Calculated properties

Within PBEsol+D3(BJ), Zn₂Cd₃MgSe₆ (Cm, monoclinic) is found to have a calculated E_g (direct) of 0.999 eV.